First-principles data

Q: What does r²SCAN+rVV10 give for tetragonal Cu2FeGaTe4 in P-4m2, No. 115?
A: The total magnetic moment per atom is 0.0 μB per atom.